[r2SCAN] Ca5Au2Sb in I4/mcm: elastic stiffness constant C11 = 69.9 GPa, elastic stiffness constant C12 = 24.3 GPa, elastic stiffness constant C13 = 30.5 GPa, elastic stiffness constant C33 = 46.4 GPa, elastic stiffness constant C44 = 23.8 GPa, elastic stiffness constant C66 = 21.4 GPa
[r2SCAN] Na4Sm3TmS8 in R-3m, no. 166: cell volume per atom = 23 Å³ per atom
[r2SCAN] YAl3N4 in Cm, no. 8, (010) surface, top layer YAl3N4, then YAl3N4, from the bulk band edges: valence band maximum below the vacuum level = 4.0 eV
[r2SCAN+rVV10] YPtSb(100)/PbS(100) junction: W_sep = 0.87 J m-2, d_min (film–substrate) = 2.47 angstrom
[DD-RSH-CAM with spin-orbit coupling] Tl2AgAl3Si3O12 in Cc, no. 9: computed DD-RSH-CAM direct–fundamental gap difference E_g,dir − E_g = 0.01 eV
[r2SCANh] CsCl2 in I4/mmm, -1.5% uniaxial strain along [100], other dimensions held: computed band-gap energy = 3.3 eV
[r2SCAN+rVV10] Ge2SeS in Pmc21, at 600 K: lattice thermal conductivity κ_L = 2.3 W/m-K, monoisotopic lattice thermal conductivity = 2.3 W/m-K, lattice thermal conductivity including grain-boundary scattering (100 nm grains) = 1.9 W/m-K, phonon thermal diffusivity D_ph = 1.3 mm²/s, constant-volume volumetric heat capacity ρc_v = 1.82 MJ/(m³ K), mode-heat-capacity-weighted average anharmonic linewidth as a percentage of frequency = 3.0
[r2SCAN] Al6NP4As in P3m1, no. 156: lowest Γ-point phonon frequency excluding acoustic modes (imaginary reported as negative) = 58.58 cm-1
[r2SCAN] Pt7InAs2 in I4/mmm, no. 139: volume-specific absorption cross-section σ_abs/V of a small sphere in H₂O (400–700 nm) = 15 μm²/μm³, volume-specific absorption cross-section σ_abs/V of a small sphere in H₂O (700–1350 nm) = 3.9 μm²/μm³
[r2SCAN] SrPd9Ge3 in C2/m, no. 12: Sr 4d partial density of states at the Fermi level per eV per Sr atom = 0.25, Pd 4d partial density of states at the Fermi level per eV per Pd atom = 0.34, Ge 4s partial density of states at the Fermi level per eV per Ge atom = 0.042, Ge 4p partial density of states at the Fermi level per eV per Ge atom = 0.53
[r2SCAN+U] Ac2NiSnO6 in P2_1/c, no. 14: electron DOS effective mass = 1.5 m_e, effective density of states in the conduction band at room temperature = 4.7e+19 per cm³, energy distance to the next-lowest conduction band with the same spin orientation = 0.01 eV, m_h* = 1.1 m_e, density-of-states mass m_d* for holes = 2.3 m_e, effective DOS N_v (T = 300 K) = 9e+19 per cm³
[r2SCAN+rVV10] GeVTe6 in C2/m, no. 12: mean energy of the filled tellurium 5s states measured from the valence band edge = -11.38 eV, 5p orbital population per Te atom (occupied states) = 4.1, mean energy of the filled tellurium 5p states measured from the valence band edge = -3.09 eV
[r2SCAN] VCo2Al3 in P4/mmm, no. 123: width of the hyperbolic region = 0.00 eV, average interband dielectric loss factor ε″ over the 800–2500 nm band = 31
[r2SCAN+rVV10] CrB(010)/Sb(0001) junction, coincidence cell 2: W_sep = 1.84 J m-2, d_min (film–substrate) = 2.46 angstrom, contact potential = -0.0789 eV
[r2SCAN] SnSi3C2Ge2 in C2, no. 5, V_Si⁰ center (site 2 of 2), 32-atom cell: maximum host-atom displacement Δr_max = 0.643 angstrom
[r2SCAN] Cr5Fe in Cmmm: formation energy per atom = 0.1 eV/atom